{"formula": "Mg2Pt4Si3", "sg": "Cmce", "xc": "r2SCAN", "color coordinate L*": 78, "CIE a*": 3, "CIELAB b*": 10, "C*": 11}
{"formula": "CrN", "sg": "P-6m2", "xc": "r2SCAN", "color coordinate L*": 73, "CIE a*": -1, "CIELAB b*": 1, "C*": 1}
{"formula": "SnCuLi2", "sg": "F-43m, No. 216", "xc": "r2SCAN", "color coordinate L*": 67, "CIE a*": 53, "CIELAB b*": 22, "C*": 58}
{"formula": "Fe4MoTi", "sg": "F-43m, No. 216", "xc": "r2SCAN", "color coordinate L*": 82, "CIE a*": -1, "CIELAB b*": 4, "C*": 4}
{"formula": "Ru3Cr", "sg": "P6_3/mmc, No. 194", "xc": "r2SCAN", "color coordinate L*": 86, "CIE a*": -1, "CIELAB b*": -1, "C*": 1}
{"formula": "AlZn2Au4Y", "sg": "R-3m, No. 166", "xc": "r2SCAN", "color coordinate L*": 85, "CIE a*": -1, "CIELAB b*": 0.00, "C*": 1}
{"formula": "Ga2ZnBa2", "sg": "Immm, No. 71", "xc": "r2SCAN", "color coordinate L*": 74, "CIE a*": -1, "CIELAB b*": 6, "C*": 6}
{"formula": "ZrCuNaTeSe2", "sg": "Cmcm, No. 63", "xc": "r2SCAN", "color coordinate L*": 68, "CIE a*": -5, "CIELAB b*": 2, "C*": 6}
{"formula": "V2AuAl", "sg": "I4/mmm", "xc": "r2SCAN", "color coordinate L*": 77, "CIELAB b*": -6, "C*": 6}
{"formula": "Mg6Ca5", "sg": "C2/m, No. 12", "xc": "r2SCAN", "color coordinate L*": 89, "CIE a*": 0.00, "CIELAB b*": 5, "C*": 5}
{"formula": "Nb5TiC4", "sg": "C2/m, No. 12", "xc": "r2SCAN", "color coordinate L*": 76, "CIE a*": 1, "CIELAB b*": 2, "C*": 2}
{"formula": "AuLi2Sb", "sg": "F-43m, No. 216", "xc": "r2SCAN", "color coordinate L*": 70, "CIE a*": 0.00, "CIELAB b*": 0.00, "C*": 0.00}